DFT results

r²SCAN gives AlSnSbO6 (P-31c) a highest polar LO phonon frequency of 785 cm^-1. r2SCAN and r2SCAN+rVV10 gives Al2Se4Sr (Cccm) a highest polar LO phonon frequency of 415 cm^-1. PBEsol+U predicts that Ca3CuO6Rh (C2/c) has a highest polar LO phonon frequency of 639 cm^-1. r²SCAN predicts that Y2CF2 (P-3m1) has a highest polar LO phonon frequency of 589 cm^-1. r²SCAN gives Al2Ca3P4 (C2/c) a highest polar LO phonon frequency of 456 cm^-1. r2SCAN+U and HSE06 predicts that MnO7P2 (P-1) has a highest polar LO phonon frequency of 1238 cm^-1. r2SCAN+U and HSE06 predicts that Ba4Mn3O7(BO3) (Amm2) has a highest polar LO phonon frequency of 1323 cm^-1. r²SCAN predicts that Ag2S4SnSr (I222) has a highest polar LO phonon frequency of 371 cm^-1. r2SCAN+U and HSE06 predicts that Cr2NiO6Ti (R3) has a highest polar LO phonon frequency of 755 cm^-1. r²SCAN gives SbO2F (C2/c) a highest polar LO phonon frequency of 905 cm^-1. r²SCAN gives AsNSr2Zn (P21/m) a highest polar LO phonon frequency of 644 cm^-1. r2SCAN and HSE06 gives AlMo4S8 (F-43m) a highest polar LO phonon frequency of 469 cm^-1. r²SCAN gives AgBi4F13 (I-4) a highest polar LO phonon frequency of 458 cm^-1. r²SCAN gives AuO6Sm3 (P-1) a highest polar LO phonon frequency of 670 cm^-1. r²SCAN gives AgS3ScSr (P21/m) a highest polar LO phonon frequency of 346 cm^-1. r2SCAN and r2SCAN+rVV10 gives AgGaSe4Sn (I-4) a highest polar LO phonon frequency of 261 cm^-1. r2SCAN and r2SCAN+rVV10 predicts that PdS3Si (C2/m) has a highest polar LO phonon frequency of 582 cm^-1. r²SCAN gives Pd2OF2 (I41/amd) a highest polar LO phonon frequency of 703 cm^-1. r2SCAN+U and HSE06 predicts that double perovskite La2NiO6Ti has a highest polar LO phonon frequency of 686 cm^-1. r²SCAN gives C-type praseodymium(III) oxide a highest polar LO phonon frequency of 559 cm^-1. r2SCAN+U and HSE06 predicts that CoMg14MnO16 (P4/mmm) has a highest polar LO phonon frequency of 705 cm^-1. r²SCAN gives BiCa2InO6 (P21/c) a highest polar LO phonon frequency of 654 cm^-1. r2SCAN and r2SCAN+rVV10 predicts that Ag3CuIn4Te8 (P-4) has a highest polar LO phonon frequency of 180 cm^-1. r²SCAN gives potassium lutetium sulfide (KLuS2) (R-3m) a highest polar LO phonon frequency of 303 cm^-1.